formula & space group & functional & result \\
\hline
Cs3Cu2Cl7 & Ccce & r²SCAN+rVV10 & net moment 0.00 μB per atom \\
AlInAgSe$_4$ & I$\bar{4}$ & r²SCAN+rVV10 & states at the Fermi level 0.89 per eV per atom \\